{"compound": "hP12-WB2", "space_group": "P63/mmc", "method": "r²SCAN with spin–orbit coupling", "remark": "The undoped crystal's own electrons and holes change the coefficient by 10 μV/K or more up to 10²¹ per cm³ at 300 K, up to 10²¹ at 600 K and up to 10²¹ at 900 K, and the second set's often at heavier doping and lower temperature too. Those values, of which some even have their sign reversed, hang on the overlap, and on giving electrons and holes the same relaxation time. r2SCAN can close a real gap", "undoped Seebeck coefficient (a, 300 K) [μV/K]": -3, "undoped Seebeck coefficient (a, 600 K) [μV/K]": -4, "undoped Seebeck coefficient (a, 900 K) [μV/K]": -5, "undoped Seebeck coefficient (c, 900 K) [μV/K]": -9}
{"compound": "roquesite (copper indium sulfide)", "system": "interstitial H", "method": "r²SCAN with HSE06 band edges", "remark": "further charges may be stable", "transition level above valence band (+1/-1) [eV]": 1.13, "transition level below conduction band (+1/-1) [eV]": 0.06}